## dicalcium nitride (Ca2N) in R-3m
DFT (PBEsol) results
lowest optical phonon frequency at Γ (imaginary shown as negative): 171.2 cm⁻¹
mean coefficient of linear thermal expansion at T = 300 K: 10.44 ppm/°C
Grüneisen parameter at 300 K: 0.670
isobaric heat capacity C_p at T = 300 K: 66.75 J/(mol K)
298.15 K entropy: 74.13 J/(mol K)

## L12 Pd3Sn in Pm-3m
PET-OMAD-S (machine-learned potential) results
lowest optical phonon frequency at Γ (imaginary shown as negative): 114.0 cm⁻¹
mean coefficient of linear thermal expansion at T = 300 K: 12.88 ppm/°C
Grüneisen parameter at 300 K: 2.473
isobaric heat capacity C_p at T = 300 K: 99.00 J/(mol K)
298.15 K entropy: 152.36 J/(mol K)
measured: linear thermal expansion coefficient = 12.8 10⁻⁶/K (293 K)